First-principles data

When Cu2 Ni1 Pd1 in No. 59 is calculated with DFT (r2SCAN), the E above hull is 93 meV atom⁻¹, the cohesive energy Ec is 4.13 eV atom⁻¹, the electronic density of states at the Fermi level N(EF) is 0.56 per eV per atom, the Sommerfeld parameter γ from the bare DOS at EF is 5.28 mJ/(mol K²) and the ρ is 9.95 g/cm3.